* TbMg (100) contact to AgInO2 (01-12): r2SCAN+rVV10 with HSE06 band edges (remark: this method failed a lab check: a barrier's change between two metals on one substrate; 4f levels left out) electron barrier -0.29 eV, hole barrier 1.91 eV
* TiSb2 (110) contact to LaOF (001): r2SCAN+rVV10 with HSE06 band edges (remark: this method failed a lab check: a barrier's change between two metals on one substrate) electron barrier 2.25 eV, hole barrier 4.14 eV
* Au (110) contact to BaMgF4 (010): r2SCAN+rVV10 with HSE06 band edges (remark: this method failed a lab check: a barrier's change between two metals on one substrate) electron barrier 3.69 eV, hole barrier 5.77 eV
* Au (111) contact to CdP2 (110): r2SCAN+rVV10 with HSE06 band edges (remark: this method failed a lab check: a barrier's change between two metals on one substrate) electron barrier 1.20 eV, hole barrier 0.913 eV; vs measured: Au on CdP2: Schottky barrier for electrons 1.17 eV (single crystal, 2e+16 carriers per cm³, n-type, metal deposited in vacuum, cleaved surface)
* Pnma Ni2Si(001) on I-42d CuBSe2(110): r2SCAN+rVV10 with HSE06 band edges (remark: this method failed a lab check: a barrier's change between two metals on one substrate) electron barrier 1.57 eV, hole barrier 0.78 eV
* C2/m Ni3Sn4(001) on P4mm PbTiO3(100): r2SCAN+rVV10 with HSE06 band edges (remark: this method failed a lab check: a barrier's change between two metals on one substrate) electron barrier 0.471 eV, hole barrier 2.39 eV
* K (110) contact to GaGeTe (0001): r2SCAN+rVV10 with HSE06 band edges (remark: this method failed a lab check: a barrier's change between two metals on one substrate) electron barrier 0.06 eV, hole barrier 0.75 eV
* Ir (111)–YVO4 (110) interface: r2SCAN+rVV10 with HSE06 band edges electron barrier 0.72 eV
* LaRh (111) contact to CaO (100): r2SCAN+rVV10 with HSE06 band edges (remark: this method failed a lab check: a barrier's change between two metals on one substrate) electron barrier 1.82 eV, hole barrier 3.49 eV
* A15 W (110) contact to As2Se3 (010): r2SCAN+rVV10 with HSE06 band edges (remark: this method failed a lab check: a barrier's change between two metals on one substrate) electron barrier 0.93 eV, hole barrier 1.03 eV
* Y2Au contact on α-Ga2O3 (0001): r2SCAN with HSE06 band edges (remark: this method failed its lab check) electron barrier 0.06 eV, hole barrier 4.56 eV
* Ta2C (10-10) contact to ferroelectric orthorhombic HfO2 (100): r2SCAN+rVV10 with HSE06 band edges (remark: this method failed a lab check: a barrier's change between two metals on one substrate) electron barrier 1.08 eV, hole barrier 4.96 eV